Calculated properties

With DFT (PBEsol), we obtain for Cu5S4Te in R3m a volume of the conventional unit cell (hexagonal axes) of 542.0 Å³ and a number of atoms in the cell of 30.
With DFT (r2SCAN), we obtain for Ca2Ni4InSi3 in No. 115 a cell volume (Z = 1) of 160.8 Å³.
Calculations on 3R-TaS2 with DFT (LDA) yield a unit cell volume (hexagonal axes) of 163.2 Å³ and a number of formula units Z of 3.
Calculations on Cu5Si3 in No. 11 with DFT (r2SCAN) yield a unit cell volume of 1062 Å³ and a number of formula units Z of 10.
Calculations on Cs2BeCrCl6 in P-1 with r2SCAN+rVV10 yield a conventional cell volume of 552.8 Å³, a number of formula units Z of 2 and a volume per atom of 27.64 Å³.
Calculations on MnCr2O7 in R-3 with r2SCAN+U yield a volume of the conventional unit cell (hexagonal axes, Z = 3) of 498.6 Å³ and a volume per atom of 16.62 Å³.
Calculations on NiAg7 in No. 225 with OFR2 yield a volume of the conventional unit cell of 510.8 Å³ and a number of formula units Z of 4.
Calculations on C15 TiCo2 in No. 227 with PET-OMat-S (machine-learned potential) yield a unit cell volume (24 atoms) of 293.6 Å³.
With DFT (r2SCAN), we obtain for CsLaP4O12 in No. 4 a unit cell volume (Z = 2) of 594.4 Å³ and a volume per atom of 16.51 Å³.
With DFT (r2SCAN), we obtain for KYSe2 in No. 166 a conventional cell volume (hexagonal axes, Z = 3) of 348.8 Å³ and a volume per atom of 29.07 Å³.
With DFT (PBE), we obtain for PtCdPb in No. 216 a cell volume of 291.6 Å³ and a number of formula units Z of 4.
Calculations on Ta5C3 in No. 12 with DFT (r2SCAN) yield a unit-cell volume (96 atoms) of 1264 Å³ and a volume per atom of 13.17 Å³.